Stillinger-Weber (force field) gives cubic cadmium telluride a unit cell volume of 271.8 Å³ and a number of formula units Z of 4.
optB88-vdW predicts that orthorhombic AuPt [Pmmn, orthorhombic] has a unit cell volume (Z = 2) of 67.54 Å³.
PBEsol predicts that trigonal AgCoRu [P3m1, trigonal] has a unit cell volume (6 atoms) of 81.61 Å³.
r²SCAN gives tetragonal Al12Co16LiNaSi4Sr4 [P4mm, tetragonal] a unit cell volume (38 atoms) of 598.9 Å³.